First-principles data

| Formula | Symmetry | Method | Remark | Total spin moment [μB per formula unit] |
|---|---|---|---|---|
| Eu4MgSi2N6 | Fddd, no. 70 | PBE+U | another spin order may be lower | 28.00 |